Calculated properties

According to r²SCAN+rVV10, chalcopyrite BeSiN2 has a bulk modulus of 241 GPa. At the r²SCAN+rVV10 level, KBa5SiAsO2 [Pmc21] shows a bulk modulus of 41 GPa. At the DFT (r2SCAN) level, ZrIrCu4 [F-43m] shows a bulk modulus of 194 GPa. At the DFT (r2SCAN) level, Sc5Rh4Pd [P4/mmm] shows a bulk modulus of 144 GPa.